Calculations on ZrTaMo (Cmmm) with EAM (force field) yield a unit-cell volume of 220.0 Å³ and a number of formula units Z of 4. With r²SCAN, we obtain for Ir$_{3}$Sn$_{4}$ (Pnma) a unit cell volume of 550.8 Å³ and a number of formula units Z of 4. Calculations on Y$_{5}$NbZn$_{6}$ (Immm) with PBEsol yield a unit cell volume of 490.0 Å³ and a number of formula units Z of 2. Calculations on Ra$_{2}$InTaO$_{6}$ (Fm$\bar{3}$m) with r²SCAN yield a conventional cell volume of 591.6 Å³, a number of atoms in the cell of 40 and a volume per atom of 14.79 Å³. With rVV10, we obtain for C10F8N2 (P21/c) a cell volume V of 513.4 Å³ and a number of formula units Z of 2. Calculations on Ag$_{2}$CdSiTe$_{4}$ (I$\bar{4}$2m) with PET-OMAD-S (machine-learned potential) yield a unit cell volume of 491.7 Å³ and a number of atoms in the cell of 16. Calculations on Co$_{4}$Ag$_{4}$Cu$_{3}$Ru (Cm) with PBEsol yield a volume of the unit cell (Z = 2) of 316.8 Å³ and a volume per atom of 13.20 Å³. Calculations on CaTa$_{2}$O$_{6}$ (Pmc2$_{1}$) with r²SCAN yield a unit cell volume (Z = 2) of 232.4 Å³. With PET-OMat-S (machine-learned potential), we obtain for MoC (P63/mmc) a unit cell volume of 41.98 Å³ and a number of atoms in the cell of 4. Calculations on CuMoN$_{2}$ (P6$_{3}$/mmc) with PET-OMat-S (machine-learned potential) yield a unit cell volume of 79.47 Å³ and a number of atoms in the cell of 8. Calculations on TiOF (P41212) with PET-OMat-S (machine-learned potential) yield a unit cell volume of 141.7 Å³, a number of atoms in the cell of 12 and a volume per atom of 11.81 Å³. Calculations on Ca$_{7}$Pd$_{2}$Au$_{2}$ (Imm2) with r²SCAN yield a unit cell volume (Z = 2) of 610.4 Å³. Calculations on TaWNi (P4/nmm) with PBE yield a cell volume (6 atoms) of 90.36 Å³. Calculations on CdHg$_{4}$Te$_{5}$ (Imm2) with PBEsol yield a conventional cell volume of 688.5 Å³ and a number of atoms in the cell of 20. With r²SCAN, we obtain for Li4CuNCl2 (Immm) a volume of the unit cell (Z = 2) of 249.1 Å³. With optB88-vdW, we obtain for SrCaGe$_{2}$Se$_{4}$ (P2/m) a unit cell volume of 208.3 Å³, a number of formula units Z of 1 and a volume per atom of 26.03 Å³. Calculations on LaYCo$_{2}$Ge$_{4}$ (Immm) with PBE yield a unit-cell volume (Z = 4) of 590.4 Å³ and a volume per atom of 18.45 Å³. With HSE06, we obtain for Ba$_{4}$Ta$_{2}$O$_{9}$ (P321) a unit cell volume (Z = 3) of 778.0 Å³. Calculations on NaTlBaO$_{3}$ (C2/c) with r²SCAN yield a unit-cell volume (Z = 4) of 390.7 Å³. Calculations on OsPt$_{3}$Sb$_{3}$As$_{3}$Te$_{2}$ (P2$_{1}$) with r²SCAN+rVV10 yield a unit cell volume (Z = 2) of 498.7 Å³ and a volume per atom of 20.78 Å³. With r²SCAN+rVV10, we obtain for Sr3InRhO6 (R-3c) a volume of the unit cell (hexagonal axes) of 906.8 Å³ and a number of atoms in the cell of 66. Calculations on TaNbN$_{2}$ (Imm2) with PBEsol yield a volume of the unit cell of 85.24 Å³ and a number of atoms in the cell of 8. Calculations on AgMgScF$_{6}$ (Imma) with r²SCAN yield a cell volume V of 578.2 Å³ and a number of formula units Z of 4. With PBEsol, we obtain for Ti$_2$WNbSi$_4$ (No. 25) a cell volume V (8 atoms) of 119.0 Å³ and a volume per atom of 14.87 Å³.